DFT results

| formula | symmetry | theory | result |
|---|---|---|---|
| CoCu5Al4 | P3m1, trigonal | PBEsol | cell volume 129.3 Å³; number of formula units Z 1 |
| 6H-SiC | P63mc | LDA | cell volume V 123.0 Å³; number of atoms in the cell 12 |
| Pd6PTe2 | I4mm | r2SCAN | unit cell volume (Z = 2) 329.3 Å³; volume per atom 18.29 Å³ |
| MnFe3Co | Imm2, orthorhombic | PET-OMat-S (machine-learned potential) | cell volume V (10 atoms) 110.0 Å³ |